HNiS2 in Cmcm, #63
functional: LDA
conventional cell volume: 214.6 Å³
number of atoms in the cell: 16

ScAl2BP4 in Imm2, #44
functional: MACE-MPA-0 (machine-learned potential)
unit cell volume: 302.0 Å³
number of formula units Z: 2